Calculated properties

cobalt aluminum silicide (Co₄AlSi) [P6̄m2] by LDA (VWN) → magnetic moment 0.00 μB/formula unit